First-principles data

Calculations on the (010) face of VScO4 [P2/c, no. 13] (5.2 Å slab) with DFT-r2SCAN yield a surface electron affinity of 4.90 eV.

Calculations on the (110) surface of AlSb [P42/mnm] (13.3 Å film) with DFT-r2SCAN yield a surface electron affinity of 4.21 eV. Experiment gives AlSb (F-43m) a surface electron affinity of 3.65 eV (single crystal, (110) face, photoelectric threshold minus gap).

Calculations on In2ZnPt2RhY3 [Amm2, no. 38] with DFT-r2SCAN yield a ρλ figure of merit along the worst transport axis of 21.1 ×10⁻¹⁶ Ω m².

Calculations on TlRb2Br3 [Immm, no. 71] (in the K2TlBr3 lattice) with DFT-PBEsol yield a Debye temperature from elastic constants of 130.2 K.

With DFT-r2SCAN, we obtain for NbCuSi2 [P4/nmm] a N(EF) of 0.15 per eV per atom.

Calculations on CoHgTlCl5 [C2/c, no. 15] with DFT-HSE06 yield a theoretical band gap of 3.04 eV.

With r2SCAN+rVV10, we obtain for the Y(0001)–FeSi-type CoSi(110) interface (remark: this method failed its lab check) an interfacial cleavage energy of 3.63 J m-2, an interfacial work of adhesion (bounded above by 2γ of the metal) of 2.42 J m-2 and a contact angle of 0 deg.

With r2SCAN+rVV10 with HSE06 band edges, we obtain for a selenium-on-tellurium antisite defect (Se_{Te}) in Ba2GeTe2Se2 [P2_1/m, no. 11] (Wyckoff site 2e at 0.61, 0.25, 0.4, growth conditions giving the lowest defect formation energy) a formation energy in the 0 charge state with the Fermi level at the valence band maximum of -0.03 eV and a formation energy in the -2 charge state with the Fermi level at the valence band maximum of 3.27 eV.